{"compound": "YBiCu2O2Se2", "space_group": "P4mm", "method": "r²SCAN", "energy above hull [meV/atom]": 60, "cohesive energy [eV/atom]": 4.57, "density [g/cm³]": 7.59, "formation energy with spin-orbit coupling [eV/atom]": -1.399}
{"compound": "Rb3Sc3SnSe8", "space_group": "R-3m", "method": "r2SCAN+rVV10", "energy above hull [meV/atom]": 16, "cohesive energy [eV/atom]": 4.26, "density [g/cm³]": 4.40, "formation energy with spin-orbit coupling [eV/atom]": -1.579}
{"compound": "ordered CdSn₀.₅Ge₀.₅As₂", "space_group": "I4̄", "method": "r2SCAN+rVV10", "energy above hull [meV/atom]": 3, "cohesive energy [eV/atom]": 2.96, "density [g/cm³]": 5.62, "formation energy with spin-orbit coupling [eV/atom]": -0.153}
{"compound": "KLa₂GaO₅", "space_group": "I4/mcm", "method": "r²SCAN", "energy above hull [meV/atom]": 37, "cohesive energy [eV/atom]": 5.78, "density [g/cm³]": 5.68}